Simulation summary

Q: What does r²SCAN+U give for AuV3O6 in P21 (remark: the magnetic order is undecided)?
A: The magnetic moment per formula unit is 3.04 μB.

Q: What does r2SCAN give for CoPd2 in I4/mmm?
A: The magnetic moment per formula unit is 2.73 μB.

Q: What does r²SCAN+rVV10 give for NiNb7S16 in P21/m?
A: The magnetic moment per formula unit is 0.00 μB.

Q: What does r2SCAN give for SrMn2As2 in Pnma, #62?
A: The magnetic moment per formula unit is 0.00 μB.